Calculated properties

With DFT-r2SCAN, we obtain for K2SnHfTe4 in P2/m a highest zone-centre vibration of the computed cell of 147.5 cm⁻¹.

Calculations on orthorhombic SiSe2 in Ibam with rev-vdW-DF2 yield a highest zone-centre vibration of the computed cell of 483.9 cm⁻¹.

With EAM (force field), we obtain for Al3FeTi2 in R-3m (remark: doubtful: it relaxed to a cell whose proportions differ from the given one's by over 8%) a highest zone-centre vibration of the computed cell of 446.4 cm⁻¹.

Calculations on Ba2ZrSnO6 in Fm-3m with optB86b-vdW yield a highest zone-centre vibration of the computed cell of 763.5 cm⁻¹.

With rVV10, we obtain for AlClI2 in P1 a highest zone-centre vibration of the computed cell of 337.0 cm⁻¹.

With MACE-MPA-0 (machine-learned potential), we obtain for GdSiO in C2/m (ε_[11-20] = -1%, uniaxial) a highest zone-centre vibration of the computed cell of 477.7 cm⁻¹, an energy relative to the unstrained cell of 0.890 meV/atom and a uniaxial stress, positive in tension of -1.608 GPa.

Calculations on WSr2O5 in C2/c ((001) in-plane biaxial strain of +1.2%) with DFT-PBEsol yield a highest zone-centre vibration of the computed cell of 901.8 cm⁻¹, an energy relative to the unstrained cell of 1.658 meV/atom and a mean in-plane stress, positive in tension of 1.427 GPa.

With PET-OMat-S (machine-learned potential), we obtain for Ag4KNBr2 in R-3m a highest zone-centre vibration of the computed cell of 442.6 cm⁻¹.

Calculations on MoO3 in Pbcm with DFT-r2SCAN yield a highest zone-centre vibration of the computed cell of 1019 cm⁻¹.

With DFT-r2SCAN, we obtain for SnHg2GeAsP3 in P1 a highest zone-centre vibration of the computed cell of 355.2 cm⁻¹ and an energy of mixing from Hg2SnGeP4 and Hg2SnGeAs4 in the I-4 structure of 2.711 meV/atom.

Calculations on GaAlTe2Se in Cc with DFT-HSE06 yield a highest zone-centre vibration of the computed cell of 395.2 cm⁻¹ and an energy of mixing from GaAlSe3 and GaAlTe3 in the Cc structure of 0.076 meV/atom.

With PET-OMat-S (machine-learned potential), we obtain for L10 MnIr (shear strain of +1.8% between the [110] and [001] directions) a highest zone-centre vibration of the computed cell of 251.2 cm⁻¹, an energy relative to the unstrained cell of 2.346 meV/atom and a shear stress of 3.103 GPa.

Calculations on Hg2Cl3I in Pmm2 with PET-OMAD-S+D3(BJ) (machine-learned potential) yield a highest zone-centre vibration of the computed cell of 277.7 cm⁻¹.

Calculations on SnPb2STe2 in Imm2 with rev-vdW-DF2 yield a highest zone-centre vibration of the computed cell of 161.9 cm⁻¹.

Calculations on GaKCsCl5 in Imm2 with r2SCAN+D3(BJ)-ATM yield a highest zone-centre vibration of the computed cell of 356.0 cm⁻¹.

Calculations on Bi2ZnK2Cs2 in R-3m with DFT-r2SCAN yield a highest zone-centre vibration of the computed cell of 248.8 cm⁻¹.